{"compound": "Ni9Co2As", "space_group": "P4/mmm", "method": "DFT (r2SCAN)", "volume of the conventional unit cell (12 atoms) [Å³]": 130.2, "volume per atom [Å³]": 10.85}
{"compound": "KCsSiF6", "space_group": "F-43m", "method": "PET-OMAD-S (machine-learned potential)", "volume of the conventional unit cell [Å³]": 629.2, "number of formula units Z": 4}
{"compound": "NbO", "space_group": "Pm-3m", "method": "DFT (LDA)", "volume of the conventional unit cell (6 atoms) [Å³]": 71.37}
{"compound": "LuSbO3", "space_group": "Pnma", "method": "r2SCAN+rVV10", "volume of the conventional unit cell (Z = 4) [Å³]": 278.8}